First-principles data

formula; symmetry; functional; remark; result
Mo2 Se2 Te4 Ti1; P-6m2; rev-vdW-DF2; -; E_form -0.50 eV per atom
Ag1 Ni1 Ti4; P4/mmm; hybrid DFT (HSE06); -; calculated Eg 0.00 eV
Ag1 Fe1 O4 Se1; Imma; r2SCAN+U+rVV10; -; net magnetic moment μ 0.00 μ_B/atom
Ca3 Mg4 Sn4; Immm; DFT (r2SCAN); -; "Vzz(Mg) -0.49 ×10²¹ V/m²; asymmetry parameter of the electric field gradient at Mg 0.37; modulus of the magnesium nuclear quadrupole coupling e²Qq/h 2.34 MHz; highest-frequency Mg NQR line 0.685 MHz"
Bi3 Sb1 Se6; P21/m; hybrid DFT (HSE06); -; "calculated smallest direct gap 1.22 eV; calculated band-gap energy (incl. SOC) 0.86 eV; calculated smallest direct gap including spin–orbit coupling (SOC) 0.91 eV"
Au1 Pd2 Sb1; P4/mmm; DFT (r2SCAN); -; "imaginary part of the dielectric constant due to interband transitions at 3 eV 12; imaginary part of the dielectric constant due to interband transitions at 5 eV 7.7"
Fm-3m NaBr(100) on Amm2 BaTiO3(100), fit 3; -; r2SCAN+rVV10 with HSE06 band edges; -; "valence band offset ΔEv (positive if lower in BaTiO3) 0.702 eV; conduction band offset ΔEc (positive if lower in BaTiO3) 2.52 eV"
CoPdNi4; P3m1; PET-OMat-S (machine-learned potential); without LO-TO splitting; maximum zone-center phonon frequency (no LO-TO splitting) 288 1/cm